Calculated properties

Crystal, Space group, Functional, Result
tetragonal WGeSi, "I4mm, No. 107", PET-OMat-S (machine-learned potential), volume of the unit cell (Z = 2) 87.18 Å³; volume per atom 14.53 Å³
rock-salt RbCl, -, PBEsol, cell volume V (8 atoms) 280.1 Å³; volume per atom 35.02 Å³